DFT results

With PBEsol+DMFT, we obtain for Nb3WCN2 (Imm2) a Sommerfeld coefficient of 6.440 mJ/(mol K²).

Calculations on La$_{4}$Ni$_{4}$FeRu$_{3}$Al$_{8}$ (I$\bar{4}$2m) with PBEsol+DMFT yield a Sommerfeld coefficient of 47.60 mJ/(mol K²).

Calculations on Ir$_{3}$RuCu$_{2}$ (P4mm) (cell parameters taken from Ir$_{3}$NiCu$_{2}$) with PBEsol+DMFT yield a Sommerfeld coefficient of 10.080 mJ/(mol K²).

Calculations on Sr$_{2}$CuCoSi$_{2}$ (P$\bar{4}$m2) with PBEsol+DMFT yield a Sommerfeld coefficient of 14.040 mJ/(mol K²).

With PBEsol+DMFT, we obtain for Ba$_{3}$ZrTiRuO$_{9}$ (Amm2) (cell parameters taken from Sr$_{3}$ZrTiRuO$_{9}$) a Sommerfeld coefficient of 59.35 mJ/(mol K²).

With PBEsol+DMFT, we obtain for La$_{3}$Ni$_{2}$N$_{3}$P$_{2}$ (I4/mmm) a Sommerfeld coefficient of 5.31 mJ/(mol K²).

Calculations on a (001) film of Ta4Au (about 11 Å thick ({110} on the underlying cubic axes), with Nb for the outermost Ta) with PBEsol+DMFT yield a Sommerfeld coefficient of 10.070 mJ/(mol K²).

Calculations on Co$_{3}$NiCu$_{2}$In$_{2}$ (Fmmm) with PBEsol+DMFT yield a Sommerfeld coefficient of 124.72 mJ/(mol K²).

Calculations on Hf$_{3}$RhCo$_{4}$Ir$_{4}$ (P2/m) with PBEsol+DMFT yield a Sommerfeld coefficient of 62.60 mJ/(mol K²).

With PBEsol+DMFT, we obtain for V4C2AsSe (P-6m2) a Sommerfeld coefficient of 17.704 mJ/(mol K²).

With PBEsol+DMFT, we obtain for Er$_{4}$Co$_{4}$B$_{3}$C (Fmmm) a Sommerfeld coefficient of 106.62 mJ/(mol K²).

With PBEsol+DMFT, we obtain for Ta$_{2}$W$_{3}$Nb$_{2}$ (R$\bar{3}$m) a Sommerfeld coefficient of 15.050 mJ/(mol K²).

Calculations on an ordered CrW$_{0.5}$Mo$_{0.5}$N$_{2}$(11$\bar{2}$0) slab (P$\bar{6}$m2) (film thickness 7.0 Å) with PBEsol+DMFT yield a Sommerfeld coefficient of 16.512 mJ/(mol K²).

Calculations on RuTeF (P3m1) with PBEsol+DMFT yield a Sommerfeld coefficient of 13.371 mJ/(mol K²).

With PBEsol+DMFT, we obtain for CoNi$_{5}$ (Cmmm) a Sommerfeld coefficient of 151.38 mJ/(mol K²).

Calculations on Zr$_{2}$CrAg (P4/mmm) with PBEsol+DMFT yield a Sommerfeld coefficient of 12.520 mJ/(mol K²).

With PBEsol+DMFT, we obtain for Rh3Ga (I4/mmm) a Sommerfeld coefficient of 7.204 mJ/(mol K²).

With PBEsol+DMFT, we obtain for MgVCo$_{2}$ (P4/mmm) a Sommerfeld coefficient of 21.936 mJ/(mol K²).

Calculations on Nb$_{2}$Co$_{3}$Zn$_{2}$ (R$\bar{3}$m) with PBEsol+DMFT yield a Sommerfeld coefficient of 20.139 mJ/(mol K²).

When Ti2AlN (P63/mmc) is measured, the Sommerfeld coefficient is 5.92 mJ/(mol K²) (MAX phase, low-temperature heat capacity). Calculations on Ti$_{2}$AlN MAX phase with PBEsol+DMFT yield a Sommerfeld coefficient of 5.204 mJ/(mol K²).

Calculations on titanium monofluoride (TiF) (R$\bar{3}$m) (-2% equibiaxial strain in (0001)) with PBEsol+DMFT yield a Sommerfeld coefficient of 2.386 mJ/(mol K²).

Calculations on SrPdP (P$\bar{6}$m2) with PBEsol+DMFT yield a Sommerfeld coefficient of 2.832 mJ/(mol K²).

Calculations on NbMoPt$_{6}$ (P4/mmm) with PBEsol+DMFT yield a Sommerfeld coefficient of 43.168 mJ/(mol K²).

Calculations on Ti2CO (P4/mmm) with PBEsol+DMFT yield a Sommerfeld coefficient of 5.288 mJ/(mol K²).